{"compound": "Ba3Al11", "space_group": "Immm", "method": "r2SCAN", "resistivity times mean free path along worst axis [×10⁻¹⁶ Ω m²]": 25.6}
{"compound": "YMg3Ga2", "space_group": "Immm", "method": "r2SCAN", "reflectance (450 nm) [%]": 61, "reflectance (550 nm) [%]": 63, "reflectance (633 nm) [%]": 61, "reflectance (650 nm) [%]": 60}
{"compound": "ordered Sn0.2Si0.4Ge0.4", "space_group": "Cm", "method": "HSE12s", "calculated band gap [eV]": 0.72}
{"compound": "GeSn (Sn content 63.3%)", "space_group": "Fd-3m", "system": "randomly substituted solid solution", "method": "HSE06", "calculated band gap [eV]": 0.00}
{"compound": "Mg4Zn3O7", "space_group": "I4/mmm", "method": "r2SCAN", "lattice constant a [Å]": 2.990, "lattice constant c [Å]": 29.69, "density [g/cm³]": 5.071, "mean distance to the nearest neighbour [Å]": 2.098}
{"compound": "MgCoP", "space_group": "P4/nmm", "method": "r2SCAN", "nearest neighbours (Co–P) [Å]": 2.26, "nearest neighbours (Mg–P) [Å]": 2.64}
{"compound": "RbHSO4", "space_group": "P2_1/c", "method": "r2SCAN", "mean Bader basin volume (Rb) [Å³]": 26.4, "mean Bader basin volume (H) [Å³]": 1.3, "mean Bader basin volume (S) [Å³]": 3.7, "mean Bader basin volume (O) [Å³]": 17.6}
{"compound": "Cs2GdTbTe4", "space_group": "P-3m1", "method": "r²SCAN+rVV10", "distance to the next valence band of its spin [eV]": 0.00}